First-principles data

When Na4SnS4 (P-421c) is calculated with DFT-r2SCAN (remark: signs depend on the cell's orientation), the d14 is 22.9 pC/N and the d36 is 6.3 pC/N.